{"formula": "Mo2W6Cr", "sg": "Immm, orthorhombic", "xc": "DFT (r2SCAN)", "mean interatomic distance between tungsten and its 8 nearest neighbouring atoms [Å]": 2.719}